DFT results

Crystal	Symmetry	System	Functional	Remark	Relative energy taking the P-62m atomic ordering with 50% unlike-species pairs as zero [meV atom⁻¹]
Zr6GeSb2	P-62m	P-62m order with 42% unlike pairs	AM05	doubtful: it includes the strain energy of another functional's geometry	77.23